compound & symmetry & method & volume [Å³ per atom] \\
\hline
Sc$_2$InS$_4$ & Fd$\bar{3}$m & r²SCAN & 22.6 \\